DFT results

amorphous Zn28.8In16.9O54.2 by DFT-r2SCAN (remark: a learned potential made the glass) -> static dielectric constant 13.276
Sr2AuSi3 (space group Fmmm) by DFT-r2SCAN -> imaginary part of the interband dielectric function at 0.5 eV 14, imaginary part of the interband dielectric function at 0.75 eV 27, imaginary part of the interband dielectric function at 1 eV 15, imaginary part of the interband dielectric function at 1.25 eV 7.6, imaginary part of the interband dielectric function at 1.5 eV 8.1, imaginary part of the interband dielectric function at 2 eV 14
Na3Bi2ScO6 (space group C2/m) by r2SCAN shifted to the HSE06 gap -> zero-frequency electronic refractive index 2.19, optical dielectric constant 4.81, refractive index at 589 nm 2.29, birefringence in the long-wavelength limit 0.190, birefringence value (Δn) at λ = 589 nm 0.208, direct absorption edge (α = 1 μm⁻¹) 3.50 eV
Fe2TiV3(PO4)6 (space group P1) by r2SCAN+U -> depth of the other spin channel's band edge below the valence band maximum 0.64 eV, fully spin-polarised energy range at the bottom of the conduction band 1.01 eV